Calculated properties

compound  method  remark  conduction offset (film less substrate) [eV]  experiment
kesterite-type Cu2ZnGeTe4(001) with a cubic Si(100) overlayer  r²SCAN+rVV10 with HSE06 band edges  -  0.49  -
B3 AlSb(110) with a cubic InAs(110) overlayer  r²SCAN+rVV10 with dielectric-dependent hybrid r²SCAN band edges  this method missed its lab check  -1.53  the interface of AlSb with InAs: conduction band offset = 1.35 eV (AlSb's edge is the higher, 300 K)